- chalcopyrite lithium aluminum telluride: strained cells' levels (r2SCAN, without spin-orbit coupling) electrons' deformation potential 2.7 eV
- Sn2TeSe (space group P21/c), temperature: 600, bands: hse06, carriers: electrons, doping: 19: strained cells' levels (r2SCAN, without spin-orbit coupling) electrons' deformation potential 5.3 eV
- TiPdPb (space group F-43m), temperature: 600, bands: hse06, carriers: electrons, doping: 19: strained cells' levels (r2SCAN, without spin-orbit coupling) electrons' deformation potential 1.0 eV